First-principles data

r²SCAN+U shifted to the HSE06 gap run on NiO9P2Sb in Pnma finished: calculated absorption onset relative to the band gap = 0.24 eV, direct-transition absorption onset at α = 10 × 10⁴ cm⁻¹ = 2.82 eV, linear absorption coefficient (direct transitions, 589 nm) = 0.00 per μm, ideal solar cell efficiency η (thickness L = 0.5 μm, direct absorption) = 12.2 %
r²SCAN shifted to the HSE06 gap run on AuCsF3 in C2/m finished: calculated absorption onset relative to the band gap = 0.01 eV, direct-transition absorption onset at α = 10 × 10⁴ cm⁻¹ = 2.14 eV, ideal solar cell efficiency η (thickness L = 0.5 μm, direct absorption) = 20.4 %